Calculated properties

Calculations on CoHfAs in Pnma with DFT (r2SCAN) yield an average Bader volume of Hf of 13.3 Å³, an average Bader volume of Co of 12.5 Å³ and an average Bader volume of As of 18.1 Å³.